First-principles data

Calculations on trigonal In2PAs [P3m1] with GFN1-xTB (tight binding) yield a cell volume V of 109.0 Å³ and a number of formula units Z of 1.
Calculations on rhombohedral CrBr3 with DFT-LDA yield a cell volume V (hexagonal axes) of 576.1 Å³ and a number of atoms in the cell of 24.
With WC, we obtain for AgAuGa2Se4 [P2/m] a cell volume V of 235.4 Å³ and a number of atoms in the cell of 8.
With r2SCAN meta-GGA, we obtain for tetragonal Ir5FeW4 [P4/mmm] a cell volume V of 145.7 Å³, a number of formula units Z of 1 and a volume per atom of 14.57 Å³.